DFT results

When La2Co2SiC [Immm] is calculated with r2SCAN, the volume per atom is 18.4 Å3/atom.
We ran r²SCAN+SOC on Ba2O [P4/nmm] and found that its volume per atom is 41.6 Å3/atom.
We ran MACE-MPA-0 (machine-learned potential) on tetragonal Mn5Ga2Al [I4/mmm] (remark: not the ground state) and found that its volume per atom is 13.2 Å3/atom.
We ran r2SCAN on monoclinic MnZnSb [P21/m] and found that its volume per atom is 18.9 Å3/atom.